{"formula": "orthorhombic FeSi2", "xc": "rVV10", "conventional cell volume (48 atoms) [Å³]": 609.1, "volume per atom [Å³]": 12.69}
{"formula": "monoclinic As4Ba2CaGa2", "sg": "C2/m", "xc": "r²SCAN+rVV10", "unit-cell volume [Å³]": 479.9, "number of formula units Z": 2}
{"formula": "orthorhombic As2BaCaZn", "sg": "Cmc2_1", "xc": "DFT-PBEsol", "unit-cell volume (20 atoms) [Å³]": 517.3, "volume per atom [Å³]": 25.87}
{"formula": "tetragonal Ag8Al4Na", "sg": "I4/mmm", "xc": "r²SCAN+rVV10", "conventional cell volume [Å³]": 450.8, "number of atoms in the cell": 26, "volume per atom [Å³]": 17.34}
{"formula": "monoclinic LiNbSe3", "sg": "C2/c", "xc": "DFT-PBE", "volume of the conventional unit cell (Z = 4) [Å³]": 453.8}
{"formula": "rhombohedral Cd7S5SeTe", "sg": "R3m", "xc": "DFT-PBEsol", "conventional cell volume (hexagonal axes) [Å³]": 886.3, "number of atoms in the cell": 42, "volume per atom [Å³]": 21.10}
{"formula": "orthorhombic NbNiTe5", "sg": "Cmcm", "xc": "r²SCAN+rVV10", "unit cell volume (Z = 4) [Å³]": 744.8, "volume per atom [Å³]": 26.60}
{"formula": "monoclinic AlBi2GaO6", "sg": "Cm", "xc": "TM", "remark": "doubtful: the cell isn't fully relaxed", "conventional cell volume [Å³]": 244.7, "number of formula units Z": 2}
{"formula": "tetragonal ClHLi2O", "sg": "P4mm", "xc": "r²SCAN+rVV10", "volume of the unit cell [Å³]": 56.15, "number of formula units Z": 1}
{"formula": "tetragonal BaCo4La2O10Sr", "sg": "I4/mmm", "xc": "DFT-PBEsol", "remark": "doubtful", "cell volume V [Å³]": 438.3, "number of atoms in the cell": 36}
{"formula": "orthorhombic Fe5Mn3", "sg": "Cmm2", "xc": "PET-OMat-S (machine-learned potential)", "cell volume V (16 atoms) [Å³]": 180.2}
{"formula": "orthorhombic Au2N3PRb2Zr2", "sg": "Fmm2", "xc": "PET-OMAD-S (machine-learned potential)", "conventional cell volume (Z = 4) [Å³]": 997.6}
{"formula": "ZrNbS6", "sg": "Pm", "xc": "DFT-r2SCAN", "volume of the unit cell [Å³]": 165.3, "number of atoms in the cell": 8}
{"formula": "orthorhombic NbO6Pb2Sc", "sg": "Amm2", "xc": "DFT-PBE", "volume of the unit cell [Å³]": 287.5, "number of formula units Z": 2}
{"formula": "rhombohedral InN4Sc2Y", "sg": "R-3m", "xc": "PET-OMAD-S (machine-learned potential)", "volume of the unit cell (hexagonal axes, Z = 3) [Å³]": 294.3}
{"formula": "trigonal CaCu2Ge2Sc", "sg": "P-3m1", "xc": "r²SCAN-L", "volume of the unit cell [Å³]": 109.1, "number of atoms in the cell": 6}